Simulation summary

| Formula | Method | Remark | Density [g/cm^3] | Young modulus [GPa] | Average cation coordination number | Mean bond distance [Å] | Formation energy [eV atom⁻¹] |
|---|---|---|---|---|---|---|---|
| melt-quenched amorphous Ta0.54Mg0.37Hf0.09O1.9 | r2SCAN+rVV10 | a learned potential made the glass | 7.000 | 109.288 | 5.585 | 2.010 | -3.099 |